Calculated properties

* Li1 Ni1 Sc1 Sn1 in F4̄3m: r2SCAN mean Bader charge (Li) 0.83 e, mean Bader charge (Sc) 1.42 e, mean Bader charge (Ni) -1.19 e, mean Bader charge (Sn) -1.06 e
* N2 Si1 in Pa3̄, +2.4% axial strain in the [001] direction: mBEEF volume 7.4 Å³/atom
* Pd2 Sc3 Y1 in Pmc2₁: r2SCAN permittivity at 633 nm (ε1) -3.0, permittivity at 633 nm (ε2) 15
* Al2 S5 Zn2 in C2, temperature: 300, grain: 20, mass of: Al, mass: 65.4: Boltzmann equation in r2SCAN, with Al's mass set to 65.4 mean lattice thermal conductivity at 300 K by the Boltzmann equation in r2SCAN, with one element's mass changed 9.83 W/(m K), lattice thermal conductivity in its best direction at 300 K by the Boltzmann equation in r2SCAN, with one element's mass changed 11.63 W/(m K), lattice thermal conductivity in its worst direction at 300 K by the Boltzmann equation in r2SCAN, with one element's mass changed 8.82 W/(m K), ratio of the best direction's lattice thermal conductivity to the worst's at 300 K by the Boltzmann equation in r2SCAN, with one element's mass changed 1.32, mean lattice thermal conductivity with one isotope of each element at 300 K by the Boltzmann equation in r2SCAN, with one element's mass changed 9.99 W/(m K), mean width of the phonons, as a share of their frequency, at 300 K by the Boltzmann equation in r2SCAN, with one element's mass changed 1.36 %
* Al1 Ca2 Ga1 in P4/mmm: r2SCAN field gradient Vzz (Ca) 0.04 ×10²¹ V/m², field gradient Vzz (Ga) 0.15 ×10²¹ V/m², field gradient's asymmetry (Ga) 0.00, quadrupole coupling size (Ga) 0.630 MHz, highest NQR line (Ga) 0.315 MHz, field gradient Vzz (Al) -0.04 ×10²¹ V/m²
* Ag3 La2 Pt3 in Amm2, (001) plane strained biaxially by +1.2%: r2SCAN longest distance from Ag to its first shell of neighbours 3.530 Å, strain normal to the (001) plane -1.605 %
* Co3 Ge2 Sc1 in P6/mmm: r2SCAN field gradient Vzz (Sc) 0.13 ×10²¹ V/m², field gradient's asymmetry (Sc) 0.38, quadrupole coupling size (Sc) 0.703 MHz, highest NQR line (Sc) 0.149 MHz, field gradient Vzz (Co) 4.55 ×10²¹ V/m², field gradient's asymmetry (Co) 0.82
* Ga1 In1 O4 Zn1 in P2/m, Fᵢ-Fᵢ pair, ordered alloy: HSE06 (remark: F_i can rearrange into a lower defect) binding energy (positive if they attract) (F_i(0) + F_i(0) → F_i–F_i(0)) 2.57 eV, binding energy (positive if they attract) (F_i(-1) + F_i(-1) → F_i–F_i(-2)) 0.48 eV
* B2 Fe5 Si1 in Fmmm, Ga_Si, substitution level 1/4: r2SCAN density of states within about 0.4 eV of the Fermi level 0.546 states/eV per atom, spin polarisation near the Fermi level -38.10 %, net spin moment of the cell 42.88 μB, largest spin moment on one atom 2.490 μB
* As1 Ge2 Pd6(101̄0) in P6̄2m, 17.8-Å-thick slab: r2SCAN+rVV10 calculated band gap 0.00 eV
* FeRu5Al4 in P4/mmm: r2SCAN volume 13.2 Å³/atom
* LuRh₂ Laves phase: r2SCAN interband ε2 (3 eV) 15, interband ε2 (5 eV) 6.9
* Ba1 Ga2 S2 Se2 in Cccm, at 300 kelvin: r2SCAN+rVV10 lattice thermal conductivity within one 100 nm grain (a) 4.0 W/(m K), lattice thermal conductivity within one 100 nm grain (b) 1.6 W/(m K), lattice thermal conductivity within one 100 nm grain (c) 1.2 W/(m K)
* Nb3 Si2 Ti3 in R32: r2SCAN bulk modulus 160 GPa
* Ta5 Zr1 in Cmmm: r2SCAN states at the Fermi level per eV per atom of its element (Zr 4d) 1.22, states at the Fermi level per eV per atom of its element (Ta 5d) 1.23
* Ba7 Ge6(121) in Pnma, terminated by Ba (out of BaGe) over Ba, a half layer of Ba₄Ge₄, Ba₃Ge, Ge, Ge (out of BaGe) and Ba: r2SCAN work function 1.91 eV
* Au1 Ca1 Sr1 in I4mm: r2SCAN mean Bader charge (Sr) 1.13 e, mean Bader charge (Ca) 0.86 e, mean Bader charge (Au) -1.99 e
* Cu1 Rh1 Si2 Ti1 in I4̄m2, in the ZrRhCuSi₂ lattice: PBEsol resistivity times mean free path, ρλ (along c) 15.72 10⁻¹⁶ Ω m²
* Al3 C3 Tm1 in P6₃/mmc: r2SCAN electron Frohlich coupling 1.00, electron polaron binding 47 meV, electron polaron mass 0.39 m_e, hole Frohlich coupling 1.11, hole polaron binding 50 meV, hole polaron mass 0.46 m_e
* Al2 Li1 Ru1 in P4/mmm: r2SCAN shear modulus 85.2 GPa, Young's modulus 201 GPa
* Al1 Ga1 S1 Se2 in Imm2: optB88-vdW (remark: doubtful: it includes the strain energy of another functional's geometry) energy relative to the Pmm2 order 0.215 meV/atom
* Na2Mg3(SO4)3(OH)2·4H2O in Cmc21: r2SCAN hole mass (along c) 6.8 m_e, hole mass (along b) 34 m_e
* Li4 Mn3 S8 V1 in R3̄m: HSE06 calculated band gap 0.00 eV
* Ag1 Cu4 Pa1 in F4̄3m: r2SCAN shifted to the HSE06 gap with spin–orbit coupling refractive index at long wavelengths 6.08, electronic permittivity 36.9, refractive index at 589 nm 4.07, onset of direct absorption at 1 per μm 0.61 eV, calculated onset above band gap 0.25 eV, onset of direct absorption at 10 per μm 0.81 eV